DFT results

r2SCAN+SOC run on TaMo15 (Pm-3m), Nb substituting for Mo (site 2 of 4), 1 in 30 finished: electronic DOS in a window of about ±0.4 eV centered on the Fermi energy = 0.519 states/eV per atom